Simulation summary

According to PET-OMAD-S (machine-learned potential), antiperovskite Ba3SnO [Pm-3m] has a conventional cell volume of 158.2 Å³ and a number of formula units Z of 1.
At the r²SCAN level, Ru2WReO8 [Pnn2] shows a cell volume V of 250.6 Å³ and a number of formula units Z of 2.
According to vdW-DF-C09, germanium(II) sulfide (GeS) [F-43m] has a conventional cell volume of 222.9 Å³ and a number of formula units Z of 4.
According to PBEsol, ordered Ga0.75Al0.25N [Pm] has a conventional cell volume of 89.25 Å³, a number of atoms in the cell of 8 and a volume per atom of 11.16 Å³.
At the HSE06 level, Bi6O8S [C2/m] shows a conventional cell volume (30 atoms) of 596.7 Å³.
At the PBEsol level, barium zirconium oxide (BaZrO3) [P2_1/m] shows a conventional cell volume (Z = 2) of 215.0 Å³ and a volume per atom of 21.50 Å³.
According to SevenNet-l3i5 (machine-learned potential), In5Sn [C2/m] has a volume of the unit cell (Z = 2) of 332.2 Å³.
According to r²SCAN, HfCu5Al7 [Imm2] has a unit cell volume (26 atoms) of 365.3 Å³.
According to PBE, MnFeGe2 [P2_1] has a cell volume (8 atoms) of 104.6 Å³.
According to r²SCAN, K2PtF4Cl2 [I4/mmm] has a volume of the unit cell (18 atoms) of 345.8 Å³.
At the r²SCAN level, Mn2Ga3 [P4_132] shows a unit cell volume of 309.2 Å³ and a number of atoms in the cell of 20.
At the PBE0 level, AuNbF6 [Fm-3m] shows a volume of the unit cell (32 atoms) of 696.6 Å³.
At the rev-vdW-DF2 level, HfSnSe2Te2 [Pm] shows a conventional cell volume of 175.8 Å³ and a number of formula units Z of 1.
At the PET-MAD-S 1.6 (machine-learned potential) level, W5S8 [C2/m] shows a unit cell volume (Z = 2) of 446.4 Å³.
At the SevenNet-0 (machine-learned potential) level, Mn5CoSi6 [Immm] (remark: not the ground state) shows a cell volume V (24 atoms) of 328.3 Å³.
At the PET-OMat-S (machine-learned potential) level, CsRb4Cl5 [Immm] shows a unit-cell volume of 779.8 Å³, a number of formula units Z of 2 and a volume per atom of 38.99 Å³.
At the BLYP+D3(BJ) level, ordered In0.8Al0.2Sb [R3m] shows a conventional cell volume (hexagonal axes) of 1021 Å³ and a number of atoms in the cell of 30.
According to PBEsol, Pd3Au3Ga2 [P-62m] has a volume of the unit cell of 123.7 Å³ and a number of formula units Z of 1.
At the LDA level, Li2YScTe4 [P2/m] shows a unit cell volume (Z = 1) of 203.6 Å³ and a volume per atom of 25.45 Å³.
At the r²SCAN level, In15IrTaV15O64 [P1] shows a volume of the conventional unit cell of 1068 Å³ and a number of atoms in the cell of 96.
At the PBEsol level, Ga2AlN3 [Immm] shows a unit cell volume of 108.6 Å³, a number of formula units Z of 2 and a volume per atom of 9.049 Å³.
According to PBEsol, Cd2WC2 [Imm2] has a unit-cell volume of 183.7 Å³ and a number of atoms in the cell of 10.
According to r²SCAN, Ni3(O2)4 [R-3] has a volume of the unit cell (hexagonal axes) of 301.6 Å³, a number of formula units Z of 3 and a volume per atom of 9.140 Å³.
According to PBEsol, double perovskite barium erbium niobate has a unit-cell volume of 589.5 Å³ and a number of formula units Z of 4.
At the PBE level, La2Co2AlAs [P4mm] shows a unit-cell volume of 126.4 Å³ and a number of atoms in the cell of 6.
According to r²SCAN, ordered Sr0.6Ca0.4O [R-3m] has a cell volume V (hexagonal axes) of 473.4 Å³ and a number of atoms in the cell of 30.
At the PET-OMat-S (machine-learned potential) level, Nb8V [I4/mmm] shows a volume of the conventional unit cell (18 atoms) of 320.5 Å³.
According to PBEsol, HfPdAgAl [F-43m] has a conventional cell volume (Z = 4) of 266.1 Å³.
At the PBE level, LaScAl2O6 [R32] shows a conventional cell volume (hexagonal axes) of 315.6 Å³ and a number of atoms in the cell of 30.
At the PET-MAD-S 1.6 (machine-learned potential) level, Ba2HfZrO6 [P4/mmm] shows a volume of the conventional unit cell of 147.0 Å³, a number of formula units Z of 1 and a volume per atom of 14.70 Å³.
At the r²SCAN level, MgNbRuRh [F-43m] shows a conventional cell volume of 242.2 Å³ and a number of atoms in the cell of 16.
At the MACE-MPA-0 (machine-learned potential) level, antiferroelectric sodium cyanide shows a volume of the conventional unit cell of 96.98 Å³, a number of formula units Z of 2 and a volume per atom of 16.16 Å³.